| crystal | space group | method | result |
|---|---|---|---|
| BaCa₂Ag₂Sn₂ | R3̄m | DFT (r2SCAN) | volume of the conventional unit cell (hexagonal axes) 630.4 Å³; number of atoms in the cell 21; volume per atom 30.02 Å³ |
| Al3GaInN5 | Imm2 | DFT (r2SCAN) | volume of the conventional unit cell 188.8 Å³; number of formula units Z 2 |
| hcp Gd | P6₃/mmc | DFT (r2SCAN) | volume of the conventional unit cell (2 atoms) 67.90 Å³ |
| L21 YAu₂In | - | HISS | volume of the conventional unit cell 334.7 Å³; number of atoms in the cell 16; volume per atom 20.92 Å³ |
| Ba₂SnAs₂ | Immm | DFT-PBEsol | volume of the conventional unit cell (10 atoms) 297.0 Å³; volume per atom 29.70 Å³ |
| MnFePtNi | Pmmm | DFT-PBE | volume of the conventional unit cell (Z = 1) 52.54 Å³ |
| OsRhAl₂ | Fm3̄m | PET-OMat-S (machine-learned potential) | volume of the conventional unit cell (Z = 4) 217.9 Å³ |
| W₄SeTe₇ | Pm | PBE+D3(BJ) | volume of the conventional unit cell 290.0 Å³; number of atoms in the cell 12 |
| Mg₃Si₂GeN₃P₃ | P31m | DFT-PBEsol | volume of the conventional unit cell 192.5 Å³; number of atoms in the cell 12; volume per atom 16.04 Å³ |
| InGa₃Al₄As₈ | C2 | hybrid DFT (HSE06) | volume of the conventional unit cell 753.1 Å³; number of atoms in the cell 32 |
| FeSO4 | Pnma | r2SCAN+rVV10 | volume of the conventional unit cell (Z = 4) 278.6 Å³ |
| SrMg2Hg2 | I4/mmm | DFT-PBEsol | volume of the conventional unit cell 257.9 Å³; number of atoms in the cell 10 |
| Li₂Sn₂Se₃ | C2/m | r2SCAN+rVV10 | volume of the conventional unit cell 333.6 Å³; number of formula units Z 2 |
| hexagonal Li₃P | - | DFT-PBEsol | volume of the conventional unit cell 114.7 Å³; number of atoms in the cell 8; volume per atom 14.34 Å³ |
| gamma''-NbNi3 | I4/mmm | PET-OMat-S (machine-learned potential) | volume of the conventional unit cell 99.13 Å³; number of atoms in the cell 8 |
| NbBe₄ | I4/mmm | DFT (r2SCAN) | volume of the conventional unit cell 99.30 Å³; number of atoms in the cell 10; volume per atom 9.930 Å³ |
| IrNiGe | Amm2 | DFT-PBE | volume of the conventional unit cell 247.1 Å³; number of atoms in the cell 18 |
| Li2Ag2Sn | R-3m | DFT (r2SCAN) | volume of the conventional unit cell (hexagonal axes) 264.8 Å³; number of atoms in the cell 15 |
| Ag₂In₂SeSTe₂ | C2 | hybrid DFT (HSE06) | volume of the conventional unit cell 482.5 Å³; number of atoms in the cell 16; volume per atom 30.16 Å³ |
| CuPb₂P₃ | Imm2 | AM05 | volume of the conventional unit cell 295.4 Å³; number of atoms in the cell 12 |
| SrTiF₆ | R3̄m | DFT (r2SCAN) | volume of the conventional unit cell (hexagonal axes) 309.9 Å³; number of atoms in the cell 24; volume per atom 12.91 Å³ |
| rock-salt MgSe | - | DFT-PBEsol | volume of the conventional unit cell (8 atoms) 161.8 Å³ |
| RbY(TeO3)2 | Pnma | DFT-PBE | volume of the conventional unit cell (Z = 4) 778.4 Å³ |
| GeS2 | P42/nmc | r2SCAN+rVV10 | volume of the conventional unit cell 133.0 Å³; number of atoms in the cell 6 |
| Au3NbS3Se | R3m | hybrid DFT (HSE06) | volume of the conventional unit cell (hexagonal axes, 24 atoms) 639.5 Å³; volume per atom 26.65 Å³ |
| NbMnNiAl | F4̄3m | DFT (r2SCAN) | volume of the conventional unit cell 210.8 Å³; number of atoms in the cell 16 |
| In2SnSe4 | P-42m | r2SCAN+rVV10 | volume of the conventional unit cell 226.8 Å³; number of atoms in the cell 7 |
| InB3N3As | R3m | r2SCAN+rVV10 | volume of the conventional unit cell (hexagonal axes) 243.0 Å³; number of formula units Z 3; volume per atom 10.12 Å³ |
| Cd₂Zn₂TeSe₃ | R3m | Stillinger-Weber (force field) | volume of the conventional unit cell (hexagonal axes, 24 atoms) 634.0 Å³; volume per atom 26.42 Å³ |
| Sn₂Si₅Ge | Pm | DFT-PBEsol | volume of the conventional unit cell 188.4 Å³; number of formula units Z 1; volume per atom 23.55 Å³ |
| Mn₂InC | R3̄m | DFT (r2SCAN) | volume of the conventional unit cell (hexagonal axes) 154.7 Å³; number of atoms in the cell 12 |
| Y₂CoPtB | P4/mmm | DFT (r2SCAN) | volume of the conventional unit cell (5 atoms) 92.07 Å³; volume per atom 18.41 Å³ |